Formula, Symmetry, Functional, Result
ordered AgGaS1.5Te0.5, "C2, monoclinic", DFT-HSE06, unit cell volume 381.0 Å³; number of atoms in the cell 16
RaSrBiAsO6, R3, DFT-r2SCAN, unit cell volume (hexagonal axes) 431.8 Å³; number of atoms in the cell 30; volume per atom 14.39 Å³
α-Sn, Fd-3m, rev-vdW-DF2, unit cell volume (8 atoms) 288.9 Å³; volume per atom 36.12 Å³
CsCdGa3Sn4Te4, P-3m1, r²SCAN+rVV10, unit cell volume 963.3 Å³; number of atoms in the cell 26